[r2SCAN+U] Rb₅CuPu₆Cl₃₆ (R3, no. 146) (remark: the magnetic order is undecided): net moment per formula unit = 6.00 μB
[DFT-r2SCAN] SrEuAg₂Cu₂Ge₄ (C222, no. 21) (remark: another spin order may be lower): net magnetic moment = 6.77 μB/formula unit
[DFT-r2SCAN] BaPtAu₄ (P6/mmm, no. 191): net magnetic moment per formula unit = 0.00 μB
[DFT-PBEsol] BaWO4 (P4/nbm): total spin moment per formula unit = 0.00 μB